Computed values

r2SCAN+rVV10 gives MgBrCl [P3m1, no. 156] a magnetic moment of 0.00 μB/formula unit. r²SCAN gives Al2MgS4 [R-3m, no. 166] a magnetic moment of 0.00 μB/formula unit.